r2SCAN+U+rVV10 shifted to the HSE06 gap predicts that SnVBr4 (P2/m) has a calculated offset of the absorption onset above the band gap of 0.36 eV, an optical absorption edge at 10 μm⁻¹ (direct transitions only) of 4.00 eV, an absorption coefficient at 589 nm from direct transitions of 0.00 per μm and an ideal solar conversion efficiency of a 0.5 micron thick PV cell without phonon-assisted absorption of 5.0 %.
LDA gives neutral H_i in Rb3KZn2Ge2 (Pm) (vs. pure elements, 32 atoms/cell) (remark: doubtful: it includes the strain energy of another functional's geometry) a formation energy E_f of 0.06 eV.